First-principles data

CdFe2SnO6(100) (Pbcm, No. 57) by r2SCAN+U → specific surface energy 1.13 J/m2
W3MnCo4B4(101) (Pm, No. 6) by DFT (r2SCAN) → specific surface energy 3.27 J/m2
Ta2W3Si10 (C2/m), (31-3) surface by DFT (r2SCAN) → specific surface energy 2.35 J/m2
Pd4BiAs3(010) (Imm2, No. 44), 12.0 Å film by PET-MAD-S 1.6 (machine-learned potential) → specific surface energy 0.96 J/m2